Simulation summary

TiNbAl₆ intermetallic (C2/m)
functional: AM05
unit-cell volume (Z = 2): 249.3 Å³

TaCo₄Ga₃ intermetallic (I4/mmm)
functional: GGA-PBEsol
unit-cell volume: 193.7 Å³
number of atoms in the cell: 16
volume per atom: 12.10 Å³

thallium chromium fluoride (TlCrF₄) (P4/mmm)
functional: r²SCAN
unit-cell volume (Z = 1): 92.94 Å³

Cu4SnPbS6 (Cm)
functional: PET-OMat-S (machine-learned potential)
unit-cell volume: 504.7 Å³
number of formula units Z: 2

Nb₂Mo₃ intermetallic (C2/m)
functional: r²SCAN
unit-cell volume: 164.5 Å³
number of formula units Z: 2
volume per atom: 16.45 Å³

face-centered cubic Ru
functional: MACE-MPA-0 (machine-learned potential)
unit-cell volume: 56.14 Å³
number of atoms in the cell: 4

uranium antimonide (USb₂) (P4/nmm)
functional: r²SCAN+rVV10
unit-cell volume (Z = 2): 164.7 Å³
volume per atom: 27.45 Å³

CaInBi₂ intermetallic (C2/m)
functional: vdW-DF-cx
unit-cell volume (8 atoms): 234.8 Å³

LuO₇Si₂Y (C2)
functional: r²SCAN
unit-cell volume: 281.0 Å³
number of atoms in the cell: 22
volume per atom: 12.77 Å³

YPt₄Al₄ intermetallic (R3̄m)
functional: r²SCAN
unit-cell volume (hexagonal axes): 475.2 Å³
number of formula units Z: 3

orthorhombic HfO₃Pb (Pbam)
functional: r²SCAN
unit-cell volume (Z = 8): 564.0 Å³

magnesium tin selenide (MgSn₅Se₆) (C2/m)
functional: HSE
unit-cell volume (Z = 2): 633.9 Å³